Calculated properties

* SFMO [Fm-3m]: time-dependent r²SCAN main EELS peak energy (TDDFT) 30.5 eV
* CuNi$_4$S$_8$ [F-43m]: time-dependent r²SCAN main EELS peak energy (TDDFT) 22.6 eV